Calculated properties

Calculations on the TiN (001)/Ir (001) interface with r²SCAN+rVV10 yield a work of separation of 3.49 J/m², a work of adhesion (at most twice the metal's surface energy) of 3.49 J/m², a contact angle of 91 degrees and a spacing of 2.12 Å.
With r²SCAN+rVV10, we obtain for tetragonal BaTiO3 (110)/cubic GaAs (110) a work of separation of 1.16 J/m², a shortest distance across of 1.95 Å and an interface dipole of -1.54 eV.
With r²SCAN+rVV10, we obtain for I-42d AgInSe2(101) on I-42d CuBSe2(101) a work of separation of 0.687 J/m², a shortest distance across of 2.33 Å and an interface dipole of 0.370 eV.
Calculations on I-42d AgInS2(103) on I-42d AgInSe2(103), fit 3 with r²SCAN+rVV10 yield a work of separation of 1.31 J/m², a shortest distance across of 2.50 Å and an interface dipole of 0.50 eV.
With r²SCAN+rVV10, we obtain for Fd-3m NdPt2(110) on Amm2 KNbO3(010) (remark: this method failed a lab check: work of separation) a work of separation of 1.53 J/m².
With r²SCAN+rVV10, we obtain for Fm-3m Al(111) on I4/mmm Mn2Au(110) a work of separation of 2.81 J/m², a shortest distance across of 2.69 Å and a contact potential of -0.678 eV.
Calculations on AlB2-type ThNi2 (10-11)/rhombohedral LaAlO3 (10-14) with r²SCAN+rVV10 (remark: this method failed a lab check: work of separation) yield a work of separation of 1.86 J/m².
With r²SCAN+rVV10, we obtain for trigonal SrGeTeO6 (11-22)/cubic Mg2Ge (111) a work of separation of 1.82 J/m², a shortest distance across of 1.92 Å and an interface dipole of 1.59 eV.
With r²SCAN+rVV10, we obtain for F-43m AlAs(100) on I-4 Cu2ZnSnS4(001), fit 2 a work of separation of 2.41 J/m², a shortest distance across of 2.24 Å and an interface dipole of 0.159 eV.
Calculations on tetragonal AlInAs2 (001) [zincblende (100)]/loellingite FeAs2 (101) with r²SCAN+rVV10 yield a work of separation of 1.34 J/m², a shortest distance across of 2.48 Å and an interface dipole of -0.718 eV.
With r²SCAN+rVV10, we obtain for Sn(100) on Nb2O5(111) (B-type pentoxide structure) (remark: this method failed a lab check: a work of adhesion's change between two substrates) a work of separation of 0.51 J/m², a work of adhesion (at most twice the metal's surface energy) of 0.51 J/m² and a contact angle of 98 degrees.
Calculations on monoclinic InTaO4 (010)/tetragonal BaMoO4 (101) with r²SCAN+rVV10 yield a work of separation of 0.746 J/m², a shortest distance across of 2.20 Å and an interface dipole of 1.84 eV.
With r²SCAN+rVV10, we obtain for bilayer CrOCl a work of separation of 0.237 J/m², a shear stiffness of 20.1 GPa/nm and a gap between the layers' outermost nuclei of 2.66 Å.
Calculations on tetragonal Ta2Se (001)/α-Ta (100) with r²SCAN+rVV10 yield a work of separation of 2.26 J/m², a shortest distance across of 2.59 Å and a contact potential of -0.31 eV.
With r²SCAN+rVV10, we obtain for pyrochlore Bi2Ru2O7 (111)/hexagonal Si3N4 (0001) (remark: this method failed a lab check: work of separation) a work of separation of 3.45 J/m².
Calculations on Cmcm SrSn(010) on P-3m1 Ni2In3(10-10) with r²SCAN+rVV10 yield a work of separation of 1.79 J/m², a shortest distance across of 2.68 Å and a contact potential of -2.17 eV.
With r²SCAN+rVV10, we obtain for Pnma Ru4Si3(001) on Pm-3m NbIr3(100) a work of separation of 4.99 J/m², a shortest distance across of 2.26 Å and a contact potential of -0.541 eV.
Calculations on orthorhombic Ir2Si (001)/hexagonal WC (10-11), fit 3 with r²SCAN+rVV10 yield a work of separation of 5.11 J/m², a shortest distance across of 1.99 Å and a contact potential of 0.729 eV.
Calculations on I-43d Y2C3(110) on P-421m BaS3(001) with r²SCAN+rVV10 (remark: this method failed a lab check: work of separation) yield a work of separation of 3.38 J/m².
Calculations on La(111) on HfC(001) (rock salt structure) with r²SCAN+rVV10 yield a work of separation of 2.13 J/m², a work of adhesion (at most twice the metal's surface energy) of 1.70 J/m², a contact angle of 0 degrees and a spacing of 2.55 Å.
Calculations on cubic CdF2 (111)/rhombohedral CdCl2 (0001), fit 2 with r²SCAN+rVV10 yield a work of separation of 0.230 J/m², a shortest distance across of 2.90 Å and an interface dipole of 0.386 eV.
With r²SCAN+rVV10, we obtain for hexagonal Sc2O2S (0001)/orthorhombic LaYO3 (110) a work of separation of 0.95 J/m², a shortest distance across of 1.97 Å and an interface dipole of 2.18 eV.
Calculations on trigonal PtSe2 (0001)/tetragonal CoGa3 (100) with r²SCAN+rVV10 yield a work of separation of 0.882 J/m², a shortest distance across of 2.30 Å and a contact potential of 0.734 eV.
With r²SCAN+rVV10, we obtain for α-Al (110)/rhombohedral BaNiF6 (11-20) (remark: this method failed a lab check: work of separation) a work of separation of 3.15 J/m².
Calculations on rutile IrO2 (110)/rhombohedral SrNiF6 (11-20) with r²SCAN+rVV10 (remark: this method failed a lab check: work of separation) yield a work of separation of 0.88 J/m².
Calculations on tetragonal AlGaAs2 (112) [zincblende (110)]/tetragonal HgCdTe2 (100) [zincblende (110)] with r²SCAN+rVV10 yield a work of separation of 0.50 J/m², a shortest distance across of 2.47 Å and an interface dipole of 0.21 eV.
With r²SCAN+rVV10, we obtain for P4/nmm SnO(001) on Ia-3 Ho2O3(100) a work of separation of 0.601 J/m², a shortest distance across of 2.13 Å and an interface dipole of 0.574 eV.
Calculations on cubic YH2 (111)/tetragonal ZrO2 (101) with r²SCAN+rVV10 (remark: this method failed a lab check: work of separation) yield a work of separation of 2.07 J/m².
With r²SCAN+rVV10, we obtain for Ce(001) on LiCl(110) (rock salt structure) (remark: this method failed a lab check: a work of adhesion's change between two substrates) a work of separation of 0.64 J/m², a work of adhesion (at most twice the metal's surface energy) of 0.64 J/m² and a contact angle of 124 degrees.
Calculations on Cmcm ZrSi(010) on P63/mmc BaAgP(0001) with r²SCAN+rVV10 (remark: this method failed a lab check: work of separation) yield a work of separation of 0.734 J/m².
Calculations on Fd-3m Si(110) on Pbcn CaNb2O6(100), fit 2 with r²SCAN+rVV10 yield a work of separation of 1.12 J/m², a shortest distance across of 1.68 Å and an interface dipole of 4.80 eV.
With r²SCAN+rVV10, we obtain for cubic CdTe (111)B/trigonal CaMg2Sb2 (0001) a work of separation of 0.934 J/m², a shortest distance across of 2.78 Å and an interface dipole of 0.684 eV.